Simulation summary

According to r2SCAN+rVV10, Ge4Te3S (space group C2/m) has an atomic volume of 27 Å3/atom. At the r2SCAN level, orthorhombic RuMnSc (space group Imma) shows an atomic volume of 16 Å3/atom.